Task: estimate the PBEsol result for CrMnPGe (Cm) (remark: doubtful).
Answer: unit cell volume (8 atoms) 99.46 Å³ and volume per atom 12.43 Å³

Q: What does PBEsol give for WNbC2 (R3m)?
A: The unit cell volume (hexagonal axes) is 128.8 Å³, the number of formula units Z is 3 and the volume per atom is 10.73 Å³.